Calculated properties

Compound	Space group	System	Theory	Result
F3MgNa	P4/mbm	element: Na	a learned potential, harmonic, on a structure that the potential relaxed and DFT didn't	minimum optical mode frequency at Γ from a machine-learning force field (MLFF, imaginary modes negative) 43 cm⁻¹; MLIP highest zone-center phonon frequency without the non-analytical correction 558 cm⁻¹; lowest cell-doubling zone-boundary phonon frequency (MLIP, imaginary modes shown as negative) -106 cm⁻¹; most negative phonon frequency (MLIP, 0 if no imaginary modes) -106 cm⁻¹; MLIP maximum phonon frequency 649 cm⁻¹
B2Sc3	P-6m2	-	DFT-r2SCAN	calculated density 3.28 g/cm3; formation energy with respect to competing phases 20 meV/atom; cohesive energy 5.41 eV/atom; total DOS at the Fermi energy 0.53 per eV per atom
Y3UO6	R-3	-	r2SCAN+U	calculated density 6.35 g/cm3; formation energy with respect to competing phases 135 meV/atom; total DOS at the Fermi energy 0.06 per eV per atom
Al3CuNi4	R-3m	-	DFT-PBE	calculated density 6.62 g/cm3; cohesive energy 4.62 eV/atom; total DOS at the Fermi energy 0.51 per eV per atom
GeO4Ti	Pnc2	-	DFT-r2SCAN	net spin moment 0.00 μB per atom
Ga3V2As3	R32	-	DFT-PBEsol	net spin moment 0.17 μB per atom
CuAlTe2	R-3m	-	DFT-PBEsol	bulk modulus 48 GPa
Sc2AlSi2	P4/mbm	-	DFT-r2SCAN	formation energy per atom -0.74 eV/atom